First-principles data

Task: estimate the r2SCAN+rVV10 result for monoclinic SnPO3F3 (space group No. 13).
Answer: net magnetization 0.00 Bohr magnetons per atom